crystal  symmetry  method  result
CdIn3  Pm-3m, No. 221  r2SCAN  unit cell volume 100.7 Å³; number of formula units Z 1
Rb2SrU2S7  I4/mmm, No. 139  r²SCAN+rVV10  unit cell volume 710.9 Å³; number of formula units Z 2
CaFeO2  R-3m, No. 166  r²SCAN+U  unit cell volume (hexagonal axes, 12 atoms) 140.9 Å³
Pb2ZrRuO6  R3m, No. 160  PBE  unit cell volume (hexagonal axes, 30 atoms) 410.9 Å³; volume per atom 13.70 Å³
K2Cr3S4  Cm, No. 8  r2SCAN  unit cell volume 431.3 Å³; number of atoms in the cell 18
Mo4C  I4_1/amd, No. 141  PET-OMat-S (machine-learned potential)  unit cell volume (20 atoms) 277.9 Å³
PbSnO2  Pmmn, No. 59  r²SCAN+rVV10  unit cell volume 166.4 Å³; number of formula units Z 2
Sc5SnTe5  C2/m, No. 12  r²SCAN+rVV10  unit cell volume (Z = 2) 596.9 Å³